Simulation summary

## trigonal NaCoSe2 (P-3m1)
DFT-r2SCAN results
density: 5.30 g/cm³
energy above competing phases: -8 meV/atom
cohesive energy: 3.42 eV/atom

## tetragonal KNaO (P4/nmm)
DFT-r2SCAN results
density: 2.67 g/cm³
energy above competing phases: 2 meV/atom
cohesive energy: 2.85 eV/atom

## cubic Mg2MnRh (Fm-3m)
DFT-r2SCAN results
density: 5.39 g/cm³
energy above competing phases: 61 meV/atom
cohesive energy: 3.30 eV/atom
states at Fermi level: 0.30 per eV per atom

## trigonal LaAlSi2 (P-3m1)
r2SCAN+rVV10 results
density: 4.27 g/cm³
energy above competing phases: -7 meV/atom
cohesive energy: 4.97 eV/atom
states at Fermi level: 0.28 per eV per atom

## cubic Lu2IrPt (Fm-3m)
DFT-r2SCAN results
density: 15.99 g/cm³
energy above competing phases: 36 meV/atom
cohesive energy: 6.53 eV/atom
states at Fermi level: 0.46 per eV per atom

## hexagonal LaIrGa (P-62m), without spin polarization
DFT-r2SCAN results
density: 10.62 g/cm³
cohesive energy: 5.45 eV/atom
states at Fermi level: 0.88 per eV per atom

## hexagonal CaRu3B2 (P6/mmm)
DFT-PBEsol results
density: 7.83 g/cm³
states at Fermi level: 1.00 per eV per atom

## monoclinic LiB4AsS3 (Pm), without spin polarization
DFT-r2SCAN results
density: 2.71 g/cm³
cohesive energy: 4.59 eV/atom